Calculated properties

HSE06 run on TaMnIrRh [No. 119] (remark: doubtful: it relaxed to a cell whose proportions differ from the given one's by over 8%) finished: total magnetization = 0.00 μB per formula unit
GGA-PBEsol run on CoFe [No. 221] finished: total spin moment = 4.42 μB per formula unit
HSE06 run on LiY7Cu16O32 [No. 3] (remark: the magnetic order is undecided) finished: total magnetic moment per formula unit = 6.00 μB
r2SCAN+rVV10 run on Ba3B4O8Cl2 [P2/c] finished: net moment per formula unit = 0.00 μB